Simulation summary

TaP [I41md]
functional: HSE06+SOC
calculated energy separation between the highest filled and lowest empty states: 0.028 eV

ordered Sn₀.₂₅Si₀.₂₅Ge₀.₅ [P1, triclinic], bismuth at the germanium position (Bi_Ge) (site 8 of 8), 1/16 substitution
functional: r2SCAN+rVV10
calculated energy separation between the highest filled and lowest empty states: 0.000 eV